Calculated properties

Within DFT (r2SCAN), orthorhombic V₃Ta₂Ge [Cmcm] is found to have a unit-cell volume of 358.3 Å³ and a number of formula units Z of 4.
BaMg2Bi2 [P-3m1] was studied in hybrid DFT (HSE06), where its unit-cell volume (5 atoms) equals 170.9 Å³ and its volume per atom equals 34.17 Å³.
Within MACE-MPA-0 (machine-learned potential), orthorhombic KRbSe₃ [Cmc2₁] is found to have a unit-cell volume (20 atoms) of 695.1 Å³.
Within r2SCAN-L, hexagonal Pt₂B [P6₃/mmc] is found to have a unit-cell volume of 78.34 Å³ and a number of formula units Z of 2.
Within r2SCAN+U, orthorhombic V₄Ta₄CrSr₇O₂₄ [P222] is found to have a unit-cell volume of 980.8 Å³ and a number of formula units Z of 2.
Within DFT (r2SCAN), GdGa3 [Pm-3m] is found to have a unit-cell volume (4 atoms) of 77.72 Å³.
Within TM, Ti3MoRu2 [P4/mmm] is found to have a unit-cell volume (6 atoms) of 88.84 Å³.
Within hybrid DFT (HSE06), trigonal V₃Ti₃C₂N₄ [P3m1] is found to have a unit-cell volume of 108.0 Å³ and a number of formula units Z of 1.